Re51Sn (P-6)
functional: DFT (PBEsol)
magnetic moment: 0.00 μB per formula unit

CdNiLa (No. 189)
functional: r2SCAN meta-GGA
net magnetic moment: 0.00 μB/formula unit

Al₂CF₂ (No. 156)
functional: r²SCAN+D4
net magnetic moment: 0.00 μB/formula unit

MoHgB (Imma)
functional: r2SCAN meta-GGA
net magnetic moment: 0.00 μB/formula unit

ReK₂I₆ (No. 225)
functional: r²SCAN+rVV10
net moment: 0.00 μB/formula unit

Al₂PtCo₃Rh₂ (No. 47)
functional: HISS
remark: another spin order may be lower
net moment: 7.01 μB/formula unit

Sr8In2Ga (C2/m)
functional: r2SCAN meta-GGA
net moment: 1.0 μB/formula unit

Mn₃O₁₃P₃ (No. 11)
functional: r²SCAN+U
magnetic moment: 10.00 μB/formula unit

Zr2Fe2Ni5 (C2/m)
functional: r2SCAN meta-GGA
total spin moment: 6.02 μB per formula unit

TaSr₂O₃N (No. 71)
functional: r²SCAN+rVV10
total magnetic moment: 0.00 μB per formula unit

Sn₂Cu₃O₅ (No. 1)
functional: r²SCAN+rVV10
remark: the magnetic order is undecided
total spin moment per formula unit: 0.12 μB

Cd₃Ag₅ (No. 12)
functional: r²SCAN+rVV10
net magnetic moment: 0.00 μB/formula unit

Bi₃Sr₂K₃Se₈ (No. 166)
functional: r²SCAN+rVV10
magnetic moment: 0.00 μB/formula unit

HgVO2(PO4) (P21/c)
functional: HSE06 hybrid DFT
magnetic moment: 0.00 μB/formula unit

Ru₂BaSb₂ (No. 139)
functional: r²SCAN+rVV10
total magnetic moment: 0.00 μB per formula unit

ZrHfFeS₅ (No. 12)
functional: HSE06+D3
total spin moment per formula unit: 0.00 μB